DFT results

Formula, Space group, Case, Theory, Remark, Result
wolframite-type ScNbO4, "P2/c, monoclinic", "Cl substituting for O (Cl_O), site 4g at 0.24 0.11 0.59, in the growth that favours it most", r2SCAN with HSE06 band edges, -, formation energy with Fermi level at valence band top (charge 0) 2.41 eV; formation energy with Fermi level at valence band top (charge -1) 6.70 eV; formation energy with Fermi level at valence band top (charge -3) 17.19 eV
InGa7O12, "P-1, triclinic", "Ga on the In site (Ga_In), in the growth that favours it most", r2SCAN with HSE06 band edges, -, formation energy with Fermi level at valence band top (charge 0) -0.05 eV
Lu2WO6, "P212121, orthorhombic", "Lu self-interstitial (Lu_i), in the growth that favours it most", r2SCAN with HSE06 band edges, further charges may be stable, formation energy with Fermi level at valence band top (charge +3) -7.19 eV; formation energy with Fermi level at valence band top (charge +2) -3.51 eV; formation energy with Fermi level at valence band top (charge +1) 0.52 eV
chalcopyrite CdGeAs2, I-42d, "As on Ge's site, in the growth that favours it most", r2SCAN+rVV10 with HSE06 band edges, -, formation energy with Fermi level at valence band top (charge +1) 0.45 eV; formation energy with Fermi level at valence band top (charge 0) 0.97 eV; formation energy with Fermi level at valence band top (charge -1) 2.15 eV
KNaS, "Pnma, orthorhombic", "N substituting for S (N_S), in the growth that favours it most", r2SCAN with HSE06 band edges, -, formation energy with Fermi level at valence band top (charge +2) 0.45 eV; formation energy with Fermi level at valence band top (charge +1) 1.33 eV; formation energy with Fermi level at valence band top (charge 0) 2.49 eV; formation energy with Fermi level at valence band top (charge -1) 5.34 eV
Hf3ZrO8, "P1, triclinic", "H interstitial defect (H_i), in the growth that favours it most", r2SCAN with HSE06 band edges, -, formation energy with Fermi level at valence band top (charge +1) -1.78 eV; formation energy with Fermi level at valence band top (charge -1) 5.94 eV
BiIn3Te6, "P21/m, monoclinic", "In-site vacancy (V_In), site 2e at 0.46 0.25 0.66, in the growth that favours it most", r2SCAN+rVV10 with HSE06 band edges, further charges may be stable, formation energy with Fermi level at valence band top (charge -3) 0.35 eV
MgZnS2, P-4m2, "Al on Mg's site, in the growth that favours it most", r2SCAN with HSE06 band edges, -, formation energy with Fermi level at valence band top (charge +1) -2.52 eV; formation energy with Fermi level at valence band top (charge 0) 1.23 eV; formation energy with Fermi level at valence band top (charge -1) 5.17 eV
Cd7ZnTe8, "F-43m, cubic", "Zn on the Cd site (Zn_Cd), site 4a at 0 0 0, in the growth that favours it most", r2SCAN+rVV10 with HSE06 band edges, -, formation energy with Fermi level at valence band top (charge 0) -0.02 eV
AgCuO2, "C2/m, monoclinic", "F substituting for O (F_O), in equilibrium with the phases into which the crystal would decompose", r2SCAN with HSE06 band edges, -, formation energy with Fermi level at valence band top (charge +1) 0.36 eV; formation energy with Fermi level at valence band top (charge 0) 0.85 eV; formation energy with Fermi level at valence band top (charge -1) 2.21 eV
trirutile Li2GeF6, -, "Ge on the Li site (Ge_Li), in the growth that favours it most", r2SCAN with HSE06 band edges, further charges may be stable, formation energy with Fermi level at valence band top (charge +3) -10.48 eV; formation energy with Fermi level at valence band top (charge +2) -6.55 eV; formation energy with Fermi level at valence band top (charge +1) -3.60 eV
Sr2ZnPdO5, "Cmc21, orthorhombic", "Pd-site vacancy (V_Pd), in equilibrium with the phases into which the crystal would decompose", r2SCAN with HSE06 band edges, -, formation energy with Fermi level at valence band top (charge -4) 8.47 eV